Computed values

SevenNet-0 (machine-learned potential) gives tetragonal BaRh$_{2}$GaAs [I4mm, #107] a unit cell volume (Z = 2) of 215.1 Å³.